Calculated properties

r2SCAN+rVV10 gives Cd2Sn2SbAs3 (space group C2) a nearest-neighbour bond length d(Sn–As) of 2.62 angstrom, a nearest-neighbour bond length d(Cd–As) of 2.64 angstrom and a nearest-neighbour bond length d(Sn–Sb) of 2.79 angstrom.
r2SCAN with hybrid band edges predicts that the Ta0.8Ge0.2O2.4/4H-SiC interface (remark: a learned potential made the glass) has a valence band discontinuity (barrier for holes) of 2.222 eV.
GW (G₀W₀@PBE) predicts that a 2D form of ZrSn2S6 (space group P-31m) (2-layer) has a theoretical energy band gap of 2.13 eV.
DFT (r2SCAN) predicts that FeCoGa2 (space group I4/mmm) has a principal EFG component V_zz at the Fe site of -1.73 ×10²¹ V/m², a Fe-site field-gradient asymmetry parameter of 0.00, a principal EFG component V_zz at the Co site of 4.89 ×10²¹ V/m², a Co-site field-gradient asymmetry parameter of 0.00, an absolute value of eQV_zz/h at the cobalt nucleus of 49.6 MHz and a highest Co NQR frequency of 10.6 MHz.